Calculated properties

compound, space group, case, functional, remark, result
Sr2BaF6, I4/mmm, Sm incorporated on the Sr sublattice, DFT-HSE06, 4f levels left out, (1+/0) level relative to the valence band maximum 7.99 eV; (1+/0) level's depth below the conduction band minimum 0.67 eV
CsNa8B21O36, I-4, Ba on Cs's site, DFT-HSE06, -, (1+/0) level relative to the valence band maximum 5.47 eV; (1+/0) level's depth below the conduction band minimum 1.09 eV; (0/1-) level relative to the valence band maximum 6.38 eV; (0/1-) level's depth below the conduction band minimum 0.17 eV
MgSnB2O6, R-3, Sn antisite on the Mg site, r2SCAN with HSE06 band edges, further charges may be stable, (2+/0) level relative to the valence band maximum 4.01 eV; (2+/0) level's depth below the conduction band minimum 1.83 eV
Cd2MgTe3, Cc, Li incorporated on the Mg sublattice, DFT-HSE06, further charges may be stable, (1+/1-) level relative to the valence band maximum 0.18 eV; (1+/1-) level's depth below the conduction band minimum 1.97 eV
trigonal NbLiO3, -, La incorporated on the Li sublattice, DD-RSH-CAM, further charges may be stable, (3+/2+) level relative to the valence band maximum 1.66 eV; (3+/2+) level's depth below the conduction band minimum 4.54 eV; (2+/1+) level relative to the valence band maximum 4.94 eV; (2+/1+) level's depth below the conduction band minimum 1.27 eV
ZnMg2Te3, Cc, interstitial H atom, DD-RSH-CAM, -, (1+/1-) level relative to the valence band maximum 1.56 eV; (1+/1-) level's depth below the conduction band minimum 1.98 eV
Ba2InGaO5, Imma, In vacancy, r2SCAN with HSE06 band edges, -, (3+/2+) level relative to the valence band maximum 0.22 eV; (3+/2+) level's depth below the conduction band minimum 2.69 eV; (2-/3-) level relative to the valence band maximum 1.08 eV; (2-/3-) level's depth below the conduction band minimum 1.83 eV
CuAu-ordered InAlAs2, P-4m2, Sn on In's site, DFT-HSE06, -, (1+/0) level relative to the valence band maximum 1.53 eV; (1+/0) level's depth below the conduction band minimum 0.00 eV
LaBi3Te6, P21/m, La vacancy, r2SCAN+rVV10 with HSE06 band edges, further charges may be stable, (1+/1-) level relative to the valence band maximum 0.06 eV; (1+/1-) level's depth below the conduction band minimum 1.07 eV; (1-/3-) level relative to the valence band maximum 0.30 eV; (1-/3-) level's depth below the conduction band minimum 0.83 eV
SrGa2Ge2O8, P21/c, "N on O's site, site 4e at 0.26 0.63 0.0", DD-RSH-CAM, further charges may be stable, (3+/1+) level relative to the valence band maximum 2.53 eV; (3+/1+) level's depth below the conduction band minimum 5.07 eV; (1+/0) level relative to the valence band maximum 3.27 eV; (1+/0) level's depth below the conduction band minimum 4.33 eV; (0/1-) level relative to the valence band maximum 5.08 eV; (0/1-) level's depth below the conduction band minimum 2.52 eV
O3-NaRhO2, R-3m, Ca on Na's site, r2SCAN with HSE06 band edges, further charges may be stable, (1+/0) level relative to the valence band maximum 2.49 eV; (1+/0) level's depth below the conduction band minimum 0.73 eV
m-HfO2, -, Li-S pair (Li_i–S_O), PBE0, S_O–Li_i(+7) may not be converged; S_O–Li_i(+5) may not be converged; the host may rearrange around S_O–Li_i(+7); a level of S_O–Li_i may be missing, (7+/5+) level relative to the valence band maximum 1.06 eV